Compound  Symmetry  Theory  Remark  Result
Ta4H3  I-43d  the RPA on formation and cohesion (on r²SCAN's orbitals)  -  formation energy in the random phase approximation -0.15 eV per atom; RPA cohesive energy 5.75 eV per atom
ZrFeSi  Pnma  the RPA on formation and cohesion (on r²SCAN's orbitals)  from hcp Zr  formation energy in the random phase approximation -0.695 eV per atom
ZrSbSe  Immm  the RPA on formation and cohesion (on r²SCAN's orbitals)  from hcp Zr  formation energy in the random phase approximation -1.075 eV per atom
TiFe5  Cmmm  the RPA on formation and cohesion (on r²SCAN's orbitals)  from hcp Ti  formation energy in the random phase approximation -0.077 eV per atom